Calculated properties

r2SCAN+rVV10 shifted to the HSE06 gap gives AuCa2P (No. 160) a refractive index for 589 nm light polarised normal to the c axis of 2.95 and a refractive index at 589 nm for light polarized along c of 3.30.

r2SCAN+U shifted to the HSE06 gap predicts that Ba2O9V3 (No. 4) has a refractive index n for 589 nm light polarised nearly normal to the b–c plane of 1.97, a refractive index at 589 nm for light polarized along b of 2.02 and a refractive index n for 589 nm light polarised at 3° to the c axis of 2.04.